Simulation summary

[r²SCAN] YRuCuGe2 (space group I-4m2, no. 119): per-atom electron population of the occupied Y(4d) states = 2.1, normalized first moment of the occupied Y 4d projected density of states about E_F = -2.72 eV, per-atom electron population of the occupied Ru(4d) states = 7.6, normalized first moment of the occupied Ru 4d projected density of states about E_F = -2.42 eV, per-atom electron population of the occupied Cu(3d) states = 9.7, normalized first moment of the occupied Cu 3d projected density of states about E_F = -3.71 eV